Q: What does AM05 give for TaNbAg$_3$ (space group Cmcm, No. 63) (remark: doubtful: it includes the strain energy of another functional's geometry)?
A: The ΔE$_f$ is 0.25 eV per atom.